Computed values

Bi2 Te3 (Fdd2, #43) / B1WC / calculated smallest direct gap: 0.982 eV [observed: Bi2 Te3 (R-3m): smallest direct gap 0.18 eV]
Al2 F2 O8 P2 Sr1 (P212121, #19) / r²SCAN / elastic stiffness constant C11: 207 GPa / elastic stiffness constant C12: 73.9 GPa / elastic stiffness constant C13: 63.1 GPa / elastic stiffness constant C22: 215 GPa / elastic stiffness constant C23: 68.4 GPa / elastic stiffness constant C33: 209 GPa